Computed values

| Compound | Space group | System | Theory | Average phonon linewidth-to-frequency ratio at 300 K from the Boltzmann transport equation with r2SCAN [%] |
|---|---|---|---|---|
| alpha-BBO | - | temperature: 300 | Boltzmann equation in r²SCAN | 8.8 |
| Rb2ZnGeO4 | Pc | temperature: 300 | Boltzmann equation in r²SCAN | 16.1 |